| Crystal | Symmetry | Case | Method | Remark | Result |
|---|---|---|---|---|---|
| trigonal Ti<sub>3</sub>Se<sub>2</sub>S<sub>4</sub> | P3m1 | - | r²SCAN+rVV10 | - | shortest Ti–S distance 2.40 Å; shortest Ti–Se distance 2.55 Å |
| La6Sb3AsS2 | C2/m | - | r²SCAN+rVV10 | - | Im ε<sub>inter</sub> at ħω = 0.5 eV 2.0; Im ε<sub>inter</sub> at ħω = 0.75 eV 1.8; Im ε<sub>inter</sub> at ħω = 1 eV 1.4; Im ε<sub>inter</sub> at ħω = 1.25 eV 2.0; Im ε<sub>inter</sub> at ħω = 1.5 eV 4.3; Im ε<sub>inter</sub> at ħω = 2 eV 6.6 |
| Dy2S3 | Pnma | - | r²SCAN | - | average phonon frequency of the Dy atoms 109 cm⁻¹; average phonon frequency of the S atoms 242 cm⁻¹ |
| ordered Hf<sub>0.5</sub>Zr<sub>0.5</sub>O<sub>2</sub> | I-4m2 | +1.5% (001) biaxial strain | r²SCAN | - | strain component in the direction normal to (001) -1.778 % |
| orthorhombic K<sub>7</sub>CuO<sub>4</sub> | Imm2 | - | MACE-MPA-0 (machine-learned potential) | doubtful: it relaxed to a cell whose proportions differ from the given one's by over 8% | V/N 25 Å³/atom |
| tetragonal TiVIn<sub>2</sub> | P4/mmm | - | r²SCAN | - | antiferromagnetic transition temperature 1330 K; magnetic transition temperature (MFA) 2060 K; T<sub>CW</sub> -1860 K; magnon band width 504 meV |
| tetragonal CaPtZnGe<sub>2</sub> | I-4m2 | - | r²SCAN | - | 400–700 nm absorption cross section per volume of a sphere in water in the small-particle limit 14 μm²/μm³; 700–1350 nm absorption cross section per volume of a sphere in water in the small-particle limit 9.4 μm²/μm³ |
| tetragonal Ti<sub>2</sub>Ge | I4/mcm | - | LDA | - | N(E) within ~0.2 eV of E<sub>F</sub> 0.559 states/eV per atom |